crystal & system & functional & remark & transition level above valence band (0/-1) [eV] & transition level below conduction band (0/-1) [eV] \\
\hline
2H-YCuO₂ & Mg atom occupying an Y lattice site (Mg_{Y}) & r2SCAN with HSE06 band edges & further charges may be stable & 0.72 & 3.23 \\